* SnGe3O8 in Immm, Al on Ge's site: r2SCAN, against HSE06's band edges defect's acceptor level, above the valence-band top 0.86 eV, defect's deepest level, from the nearer band edge 0.86 eV
* CaF2(110)/BaB2Se6(001) interface: r2SCAN+rVV10 with HSE06 band edges valence offset (film less substrate) -5.27 eV, conduction offset (film less substrate) 1.64 eV
* InCrO3 (indium chromium oxide) in No. 148: r2SCAN+U rms displacement at 298 K (In, c) 0.064 Å, rms displacement at 298 K (In, perpendicular to c) 0.060 Å, rms displacement at 298 K (Cr, c) 0.058 Å, rms displacement at 298 K (Cr, perpendicular to c) 0.054 Å, rms displacement at 298 K (O, c) 0.073 Å, rms displacement at 298 K (O, perpendicular to c) 0.068 Å
* Mg5VCl12 (magnesium vanadium chloride) in No. 12: r2SCAN+U+rVV10 shifted to the HSE06 gap onset of direct absorption at 1 per μm 5.66 eV, calculated onset above band gap 0.92 eV, onset of direct absorption at 10 per μm 7.26 eV, direct absorption at 589 nm 0.00 per μm, efficiency of an ideal solar cell 0.5 μm thick by direct absorption 0.0 %
* Sr7Bi16CuO48 in C2/m: HSE06 (remark: the magnetic order is undecided) largest atomic moment 0.80 μB, magnetisation 0.01 T
* Ti2Hf2SSe7 in No. 156, neutral Ti on the Hf site (next to 3 S and 3 Se), supercell size: 36 atoms, reference: pure elements: r2SCAN+D3(BJ) defect formation energy 0.89 eV
* intermetallic Cu2AuAl in No. 139: r2SCAN plasma frequency 7.41 eV, rms Fermi velocity 10.4 ×10⁵ m/s, resistivity times mean free path 9.81 ×10⁻¹⁶ Ω m², lowest plasma frequency 6.26 eV, highest plasma frequency 7.93 eV, resistivity times mean free path along best axis 8.99 ×10⁻¹⁶ Ω m²
* ordered Mg0.5Zn0.5Ga3 in No. 123: HSE06 lowest optical phonon at the zone centre (negative if imaginary) 36.95 cm⁻¹
* Rb3Y2ScS6 (rubidium yttrium scandium sulfide) in No. 12: r2SCAN+rVV10 electron mass (along b) 0.57 m_e, electron mass (at 5° from a) 0.59 m_e, electron mass (at 5° from the normal to the ab plane) 0.81 m_e
* intermetallic Ba2MgIn4Al3 in No. 115: r2SCAN mean Bader charge (Ba) 1.21 e, mean Bader charge (Mg) 1.39 e, mean Bader charge (In) -1.12 e, mean Bader charge (Al) 0.22 e
* Bi4V2O11 in P-1, Ni on V's site: r2SCAN with HSE06 band edges zero phonon line (hole capture at charge -3) 1.85 eV, relaxation energy (hole capture at charge -3) 0.77 eV, mean phonon energy (hole capture at charge -3) 55 meV, classical barrier to nonradiative capture (hole capture at charge -3) 0.38 eV, emission peak if radiative (hole capture at charge -3) 1.08 eV, emission width at 300 K (hole capture at charge -3) 0.54 eV
* intermetallic Li2MgAl in No. 216: phonons alone in r2SCAN, at 300 K mean free path of electrons at 300 K in r2SCAN 16.7 nm